DFT results

We ran r²SCAN on LuIrSi [Pnma, orthorhombic] and found that its elastic constant (C11) is 275 GPa, its elastic constant (C12) is 84.3 GPa, its elastic constant (C13) is 126 GPa, its elastic constant (C22) is 286 GPa, its elastic constant (C23) is 139 GPa and its elastic constant (C33) is 257 GPa.
When C13H14N2O4 [P-1] is calculated with r²SCAN+rVV10, the mean Bader charge (C) is 0.35 e, the mean Bader charge (H) is 0.13 e, the mean Bader charge (O) is -1.10 e and the mean Bader charge (N) is -0.99 e.
When Ba2CuAl [Amm2, orthorhombic] is calculated with r²SCAN, the permittivity at 633 nm (ε1) is -0.26 and the permittivity at 633 nm (ε2) is 16.
We ran r²SCAN on ZrZnInAl [Pmmm, orthorhombic] and found that its transverse speed of sound in a polycrystal is 3.191 km/s and its elastic Debye temperature is 399.3 K.
When TiVCr [Imma, orthorhombic] is calculated with r²SCAN, the elastic constant (C11) is 258 GPa, the elastic constant (C12) is 134 GPa, the elastic constant (C13) is 169 GPa, the elastic constant (C22) is 232 GPa, the elastic constant (C23) is 155 GPa and the elastic constant (C33) is 239 GPa.
We ran HSE06 with spin–orbit coupling on valence-band holes in KYHP3O10 [P-1, triclinic] (remark: The holes are so heavy that they may hop rather than move in bands, which the calculation assumes) and found that its Seebeck coefficient at 300 K (doping 1e+18 per cm³) is 685 μV/K, its Seebeck coefficient at 300 K (doping 1e+19 per cm³) is 487 μV/K, its Seebeck coefficient at 300 K (doping 1e+20 per cm³) is 290 μV/K and its Seebeck coefficient at 300 K (doping 1e+21 per cm³) is 103 μV/K.
We ran r²SCAN+rVV10 on hexagonal CrSb(0001) on tetragonal Co2B(110) and found that its work of separation is 4.53 J/m², its shortest distance across is 2.45 Å and its contact potential is -1.35 eV.
We ran r²SCAN+rVV10 shifted to the HSE06 gap on C4H2CdN2O2 [C2/c, monoclinic] and found that its refractive index at 589 nm (at 29° from a) is 1.67, its refractive index at 589 nm (along b) is 2.06 and its refractive index at 589 nm (at 14° from c) is 2.22.